According to r2SCAN meta-GGA, Na2YScO4 (sodium yttrium scandium oxide) in #119 has a net moment per formula unit of 0.00 μB.
According to r2SCAN+rVV10, Li2BiInSe4 (lithium bismuth indium selenide) in #119 has a total spin moment of 0.00 μB per formula unit.